Calculations on ZrSe3 on WS2 with HSE06 with r2SCAN's spin-orbit shift yield a computed band gap of the bottom layer of 2.04 eV and a computed band gap of the top layer of 1.22 eV.

With HSE06 with r2SCAN's spin-orbit shift, we obtain for the PbBi2Te4/antimonene vdW heterojunction (remark: unreliable, as it has next to no gap) a computed band gap of the bottom layer of 1.47 eV.

With HSE06 with r2SCAN's spin-orbit shift, we obtain for the PtSe2/MoTeS vdW heterojunction a computed band gap of the bottom layer of 1.49 eV and a computed band gap of the top layer of 1.74 eV.

Calculations on SnSe2 on CdI2 with HSE06 with r2SCAN's spin-orbit shift yield a computed band gap of the bottom layer of 3.116 eV and a computed band gap of the top layer of 1.452 eV.